Computed values

1. ScBa$_2$O$_3$F [I4mm, #107], F on the O site (FO), 2a site at x = 0, y = 0, z = 0.48, growth conditions giving the lowest defect formation energy: r2SCAN with HSE06 band edges formation energy with Fermi level at valence band top (charge +1) -3.28 eV, formation energy with Fermi level at valence band top (charge -1) 5.92 eV
2. cubic boron arsenide [F$\bar{4}$3m, #216], As self-interstitial (As$_{i}$), optimal growth conditions for forming the defect: r2SCAN with HSE06 band edges formation energy with Fermi level at valence band top (charge +1) 7.96 eV, formation energy with Fermi level at valence band top (charge 0) 8.28 eV, formation energy with Fermi level at valence band top (charge -1) 9.24 eV